[r2SCAN+U] Fe3TcO6 (P1): total magnetic moment per formula unit = 3.0 μB
[BEEF-vdW] CoOs₃Sc₂ (#166) (remark: another spin order may be lower): total magnetic moment = 0.71 μB/formula unit
[r2SCAN meta-GGA] OsCoBa₂O₆ (#12) (remark: the magnetic order is undecided): total spin moment = 0.00 μB per formula unit
[SCAN] CoCuAl (P4/nmm) (remark: another spin order may be lower): total magnetic moment per formula unit = 1.44 μB
[HSE06 hybrid DFT] Dy₂BaS₄ (#141) (remark: 4f moments left out): magnetic moment = 0.00 μB/formula unit
[r2SCAN meta-GGA] TaLa₆O₁₂ (#148): net magnetic moment per formula unit = 1.00 μB
[r2SCANh] Ir₁₅TbLa₁₆O₄₈ (#1) (remark: 4f moments left out): total spin moment per formula unit = 0.00 μB
[r2SCAN+U] Mn₇VP₁₂O₄₈ (#1): magnetic moment per formula unit = 6.00 μB
[r2SCAN meta-GGA] Rh₅CoZr₂Ti₄ (#139) (remark: another spin order may be lower): total magnetic moment per formula unit = 1.14 μB
[r2SCAN meta-GGA] NpIr2B2C (I4/mmm): magnetic moment per formula unit = 3.43 μB
[HSE06 hybrid DFT] akermanite dicalcium magnesium disilicate: magnetic moment = 0.00 μB/formula unit
[r2SCAN+rVV10] InNb2CS2 (P-3m1): total spin moment = 0.00 μB/formula unit
[r2SCAN meta-GGA] double perovskite TiCoDy₂O₆ (remark: 4f moments left out): net magnetic moment = 0.00 μB per formula unit
[r2SCAN meta-GGA] Cr₂Co₂BaO₈ (#148) (remark: another spin order may be lower): net moment = 4.00 μB/formula unit
[HSE06 hybrid DFT] olivine-type Ca₂GeS₄: net moment = 0.00 μB/formula unit
[DFT (PBEsol)] MnOs4Co2Pd (I4/mmm) (remark: another spin order may be lower): net moment = 5.04 μB/formula unit
[r2SCANh] PtTe₁₅O₄₈ (#148) (remark: the magnetic order is undecided): magnetic moment = 2.00 μB/formula unit
[r2SCAN+rVV10] CsPaCl6 (P-31c): net moment per formula unit = 0.00 μB
[DFT (PBEsol)] Co₂V (#62): total magnetic moment = 0.00 μB/formula unit
[r2SCAN meta-GGA] NiMnSe₂O₈ (#164) (remark: not the ground state): net moment = 7.00 μB/formula unit
[r2SCAN+rVV10] Mg2HgZn2Se5 (I-4m2): net magnetic moment = 0.00 μB per formula unit
[DFT (PBEsol)] LaAgSb2 (P4/nmm): magnetic moment = 0.00 μB/formula unit
[r2SCAN+U] MnCo₃Na₃O₈ (#166): magnetic moment = 0.00 μB per formula unit
[r2SCAN meta-GGA] Fe₇Ta₆ (#166): total magnetic moment = 0.00 μB/formula unit